First-principles data

Within r2SCAN+rVV10, C₉H₁₂N₂O₅ (C2) is found to have a nearest-neighbour H–N distance of 1.02 Å, a nearest-neighbour H–O distance of 1.04 Å, a nearest-neighbour C–H distance of 1.09 Å and a nearest-neighbour C–O distance of 1.23 Å.
Within r2SCAN+rVV10, CsNaCeCl₆ (P3̄1c) is found to have a nearest-neighbour Ce–Cl distance of 2.63 Å, a nearest-neighbour Na–Cl distance of 2.77 Å and a nearest-neighbour Cs–Cl distance of 3.43 Å.
Within DFT (r2SCAN), Ti₄Ru₃Al (Pmmm) is found to have a nearest-neighbour Ti–Ru distance of 2.61 Å and a nearest-neighbour Ti–Al distance of 2.68 Å.
Within DFT (r2SCAN), ScNi2RuC (P4/mmm) is found to have a nearest-neighbour Ni–C distance of 1.93 Å, a nearest-neighbour Ru–C distance of 2.01 Å and a nearest-neighbour Sc–Ru distance of 2.73 Å.